Simulation summary

1. chalcopyrite MgGeAs2, Ga substitutional on Mg, 1-in-8 replacement: r²SCAN lattice constant a 5.950 Å, lattice constant c 11.12 Å, mean distance from the doped site to its 4 nearest neighbours 2.505 Å, change in volume per atom -0.195 %